Crystal & Symmetry & System & Functional & Result \\
\hline
4H-silicon carbide & P6$_{3}$mc, hexagonal & Cl$_\text{C}$-Si$_\text{C}$ complex & HSE06 & binding energy (isolated defects minus complex) for E$_{F}$ at the VBM -0.26 eV; binding energy (isolated defects minus complex) for E$_{F}$ at midgap 0.04 eV; binding energy (isolated defects minus complex) for E$_{F}$ at the CBM -0.06 eV; binding energy (isolated defects minus complex) for neutral pair from neutral constituents -0.07 eV \\
Ac2SnI2 & R-3m & - & r²SCAN+rVV10 shifted to the HSE06 gap & calculated excess of the optical onset over the energy gap 0.13 eV; threshold energy for direct absorption of 10 per micrometer 0.87 eV; direct absorption coefficient at 589 nm 23 per μm; maximum theoretical PV efficiency for a 0.5-micrometer-thick absorber (direct absorption only) 20.9 % \\